At the HSE06+SOC level, electrons in BeGeAs2 [I-42d] shows a maximum power factor divided by relaxation time at 300 K with a Seebeck coefficient magnitude of at least 100 μV/K of 4.9 ×10¹⁰ W/(m K² s) and a maximum power factor divided by relaxation time at 600 K with a Seebeck coefficient magnitude of at least 100 μV/K of 27 ×10¹⁰ W/(m K² s). According to PBEsol, Co3Pt [I4/mmm] (remark: doubtful) has a spin-orbit-induced magnetic anisotropy energy (positive for an easy axis) of -0.241 meV/atom and a MCA energy density (+ easy axis, − easy plane) of -3.306 MJ/m³. Experimentally, Co3Pt (phase not stated) has a magnetic anisotropy constant of 2 MJ/m³ (K1). At the r²SCAN+rVV10 level, Gd6FeBi2 [P-62m, No. 189] shows a μ_0M_s of 2.09 T and a spin polarization ratio at the Fermi level of 40 %. According to r²SCAN with HSE06 band edges, interstitial N in β-Ga2O3 [C2/m] (in the growth that favours it most) (remark: further charges may be stable) has a formation energy (charge +3, Fermi level at VBM) of 0.45 eV, a formation energy (charge +2, Fermi level at VBM) of 1.94 eV, a formation energy (charge +1, Fermi level at VBM) of 3.55 eV, a formation energy (charge 0, Fermi level at VBM) of 5.68 eV, a formation energy (charge -1, Fermi level at VBM) of 9.52 eV and a formation energy (charge -3, Fermi level at VBM) of 18.21 eV.